Calculated properties

r²SCAN + SOC run on Rb2Mg2S3 (C2/m, no. 12) finished: valence-band spin splitting = 0.00 meV, valence-band spin-splitting constant = 0.00 eV Å, SOC-induced conduction-band spin splitting = 0.00 meV, conduction-band spin-splitting coefficient α = 0.00 eV Å
r²SCAN+rVV10 run on Sr2P3 (P2_1/c, no. 14) finished: me* = 0.94 m_0
r²SCAN with HSE06 band edges run on Ag2GaBS4 (I-4, no. 82), Mg_{Ga}, in the growth environment that most promotes this defect finished: E_form (EF at midgap) = -0.13 eV
r²SCAN run on Ni2W(CN)8 (I4/mcm, no. 140) finished: cohesive energy with SOC = 5.76 eV per atom
r²SCAN+rVV10 run on non-crystalline Zn0.77Sn0.23O1.23 (remark: a learned potential made the glass) finished: density d = 5.88 g cm⁻³
r²SCAN run on AgInS2 (Pna21), (110) surface, ending in AgS over AgS and InS finished: calculated forbidden gap width at the crystal surface = 0.67 eV
HSE run on AlTaW2O8 (P2/c, no. 13) finished: calculated VBM–CBM gap = 1.34 eV
PET-OMat-S (machine-learned potential) run on FeIr3 (Cmcm, no. 63) finished: average volume per atom = 13.9 Å^3/atom
GGA-PBEsol run on Bi2AsSe (C2/m, no. 12) finished: calculated VBM–CBM gap = 0.00 eV
r²SCAN run on HfAu4Ga (Cmmm, no. 65) finished: Hf-5d N(EF) per eV per Hf atom = 0.32, Au-5d N(EF) per eV per Au atom = 0.051, Ga-4s N(EF) per eV per Ga atom = 0.22, Ga-4p N(EF) per eV per Ga atom = 0.11
OFR2 run on CdAg2ZrS4 (I-4, no. 82) finished: harmonic average of the effective mass of holes over crystal directions = 1.102 m_0
r²SCAN run on YPd4Cu6Au2(001) slab (Immm, no. 71) finished: specific surface energy = 1.40 J m⁻²
r²SCAN+rVV10 run on Rb2CdSnSe4 (I-42m, no. 121) finished: average volume per atom = 29.9 Å^3/atom
r²SCAN run on Nb3Co8Al (P3m1) finished: electric field gradient Vzz at Al = 0.05 ×10²¹ V/m², Al-site field-gradient asymmetry parameter = 0.00, magnitude of the Al quadrupole coupling constant = 0.174 MHz, highest nuclear quadrupole resonance frequency of aluminum = 0.052 MHz
r²SCAN + SOC run on LiYSe2 (R-3m), electrons finished: Seebeck coefficient at 600 K and a carrier concentration of 1e+18 cm⁻³ = -608 μV/K, Seebeck coefficient at 600 K and a carrier concentration of 1e+19 cm⁻³ = -410 μV/K, Seebeck coefficient at 600 K and a carrier concentration of 1e+20 cm⁻³ = -219 μV/K, Seebeck coefficient at 600 K and a carrier concentration of 1e+21 cm⁻³ = -74 μV/K
r²SCAN+rVV10 run on AuSbS2 (P-1, no. 2) finished: second-order elastic constant C11 = 44.7 GPa, second-order elastic constant C12 = 46.0 GPa, second-order elastic constant C13 = 17.0 GPa, second-order elastic constant C22 = 81.2 GPa, second-order elastic constant C23 = 20.5 GPa, second-order elastic constant C33 = 35.0 GPa
r²SCAN shifted to the HSE06 gap run on Rb4RuH6 (R-3c, no. 167) finished: calculated offset of the absorption onset above the band gap = 0.68 eV, threshold energy for direct absorption of 10 per micrometer = 4.25 eV, α at 589 nm (direct transitions only) = 0.35 per μm, ideal solar cell efficiency for a 0.5 μm thick absorber with direct absorption only = 12.4 %
r²SCAN run on Sr3Ag2Ge3 (Cmcm, no. 63) finished: average Bader volume per Sr atom = 20.4 Å³, average Bader volume per Ag atom = 26.9 Å³, average Bader volume per Ge atom = 31.7 Å³
r²SCAN run on LiCaP (Pnma) finished: E above hull = 0.0 meV per atom, cohesive energy (E_coh) = 3.55 eV per atom, ρ_calc = 2.27 g cm⁻³
r²SCAN run on ZrCrAl5 (P4/mmm, no. 123) finished: mean Bader effective charge QB of Zr = 1.03 e, mean Bader effective charge QB of Cr = -1.39 e, mean Bader effective charge QB of Al = 0.07 e
r²SCAN+rVV10 run on NaCaPuCl6 (P-31c, no. 163) finished: dNN(Ca–Cl) = 2.72 Å, dNN(Pu–Cl) = 2.73 Å, dNN(Na–Cl) = 2.83 Å
MACE-MPA-0 (machine-learned potential) run on Y2ScInN4 (P4/mmm, no. 123), +1.5% equibiaxial strain in (001) finished: lowest q = 0 optical phonon frequency ν_opt (minus sign if imaginary) = -165.9 cm-1
r²SCAN run on Hf5Si3N (P6_3/mcm, no. 193) finished: reflectance (λ = 450 nm) = 47 %, reflectance (λ = 550 nm) = 47 %, reflectance (λ = 633 nm) = 47 %, reflectance (λ = 650 nm) = 47 %
r²SCAN+rVV10 with HSE06 band edges run on chalcopyrite InGaAs2 finished: n-type doping limit (E_CBM − EF) = -0.78 eV
r²SCAN shifted to the HSE06 gap run on BaScIO6 (P312, no. 149) finished: ordinary-ray index of refraction at a wavelength of 589 nm = 1.84, index of refraction along c at a wavelength of 589 nm = 1.79
r²SCAN+rVV10 with HSE06 band edges run on interface between Rh(111) and Y2O3(110) (bixbyite structure) finished: Schottky barrier height for electrons = 2.71 eV
r²SCAN run on LuCm3V4O16 (C222, no. 21) finished: electric field gradient Vzz at Lu = 10.9 ×10²¹ V/m², Lu-site field-gradient asymmetry parameter = 0.32, magnitude of the Lu quadrupole coupling constant = 916 MHz, highest nuclear quadrupole resonance frequency of lutetium = 194 MHz
r²SCAN run on La2AlSn2 (C2/m, no. 12) finished: occupation n_5s per Sn atom = 1.3, band center ε_5s − EF of occupied Sn states = -7.57 eV, occupation n_5p per Sn atom = 2.8, band center ε_5p − EF of occupied Sn states = -2.30 eV
r²SCAN run on YHf2N3 (I4/mmm, no. 139) finished: magnetization M = 0.00 μ_B/atom
r²SCAN run on U2Rh2In (P4/mbm, no. 127) finished: ρλ along the worst axis = 35.2 ×10⁻¹⁶ Ω m²
r²SCAN run on Li2MgPdO4 (P2/m, no. 10) finished: mh* (18° from c*) = 1.2 m_0, m* of holes at 18° from the a-axis = 2.3 m_0, hole effective mass along b = 9.5 m_0
r²SCAN+rVV10 run on Cr2AlC(0001)/ZnAs(001) finished: closest atomic contact across the interface = 2.40 Å, dipole potential step across the interface = -0.19 eV